Calculated properties

Within r2SCAN, YCu6Al6 (space group Immm) is found to have a K$_{0}$ of 124 GPa.
V2O5 (space group P21/m) was studied in r2SCAN+U+rVV10, where its K$_{0}$ equals 39 GPa. Experiment gives V2O5 (Pmmn) a bulk modulus of 50 GPa.
Within PET-OMAD-S (machine-learned potential), CaLu$_{2}$O$_{4}$ (space group Cmcm) is found to have a K$_{0}$ of 118 GPa.
ScMgIrZn (space group F-43m) was studied in r2SCAN, where its K$_{0}$ equals 117 GPa.